Simulation summary

Ge$_{4}$La$_{3}$Pd$_{2}$ (C2/m) was studied in PBEsol, where its formation energy equals -0.93 eV per atom.

Within r2SCAN+rVV10 shifted to the HSE06 gap, C6H11ClNO2Rh (P-1) is found to have an onset of direct absorption at 1 per μm of 4.18 eV, a theoretical onset above band gap of 0.01 eV, an onset of direct absorption at 10 per μm of 4.29 eV, a direct absorption at 589 nm of 0.00 per μm and an efficiency of an ideal solar cell 0.5 μm thick by direct absorption of 0.0 %.